DFT results

compound & symmetry & case & observed & theory & remark & result \\
\hline
cubic Ir(110)/trigonal BaSb$_2$O$_6$(10$\bar{1}$1) interface & - & - & - & r2SCAN+rVV10 & - & minimum interfacial distance 1.96 Å; interfacial dipole 0.46 eV \\
Zr$_4$GaSnN$_2$ & P$\bar{6}$m2 & - & - & r2SCAN+SOC & - & mean density of states in a window of roughly ±0.2 eV centred on E$_F$ 0.432 states/eV per atom \\
PdPtSn & P21/m & - & - & HSE & - & calculated VBM–CBM gap 0.00 eV \\
Li$_2$V$_2$O$_3$(PO$_4$)$_2$ & P2$_1$2$_1$2 & - & - & r2SCAN shifted to the HSE06 gap & - & direct absorption edge (α = 1 μm⁻¹) 3.35 eV; calculated absorption onset relative to the band gap 0.03 eV; direct absorption edge (α = 10 μm⁻¹) 3.48 eV; α at 589 nm (direct transitions only) 0.00 per μm; theoretical maximum power conversion efficiency of a 0.5 μm thick solar cell from direct absorption 2.0 % \\
GaSe & P$\bar{3}$m1 & - & GaSe (phase not stated): size of the birefringence = 0.35 (at 1000 nm, approximate value), refractive index = 2.94 (at 589 nm) & an independent-particle absorption spectrum (r2SCAN, shifted to HSE06's gap) & - & calculated blueshift of the optical absorption onset from the electronic band gap 0.31 eV; refractive-index anisotropy at 589 nm 0.062; n(589 nm) 2.95 \\
AgBO$_2$ & I$\bar{4}$2d & - & - & r²SCAN & signs depend on the cell's orientation & piezoelectric stress constant (e$_{14}$) -0.12 C m⁻²; piezoelectric stress constant (e$_{36}$) 0.15 C m⁻² \\
NiPd2Te2 & Ibam & - & - & r²SCAN & - & pressure coefficient of the highest-frequency mode 2.8 cm-1/GPa; mode Grüneisen parameter of the highest-frequency phonon 1.00; minimum of −∂ln ω$_i$/∂ln V over modes with ω$_i$ ≥ 50 cm-1 -0.3; bulk modulus 93 GPa \\
Fe$_2$Co$_2$Pd$_3$ & R3m & (0001) biaxial strain, ε$_∥$ = +2.4%, ε$_⊥$ = 0 & - & HSE & - & mean density of states in a window of roughly ±0.2 eV centred on E$_F$ 0.395 states/eV per atom; spin polarisation near the Fermi level -39.75 %; maximum site-projected spin moment 3.413 μ_B \\
HBr phase III & - & biaxial ε$_∥$ = +2.4%, (001) plane & - & DFT-LDA & - & calculated direct band gap 4.302 eV \\
Be$_2$CuGaSe$_4$ & I$\bar{4}$2m & - & - & MACE-MPA-0+D3(BJ) (machine-learned potential) & without LO-TO splitting & maximum zone-center phonon frequency (no LO-TO splitting) 492 cm⁻¹ \\
N$_3$S$_4$O$_2$F & P2$_1$/c & - & - & r2SCAN+rVV10 & - & distance to the convex hull 308 meV per atom; cohesive energy of the solid 3.61 eV/atom; D$_{calc}$ 2.35 g/cc \\
LuBiAl2O6 & P4/mmm & - & - & r²SCAN & - & average electron effective mass 0.42 m_e \\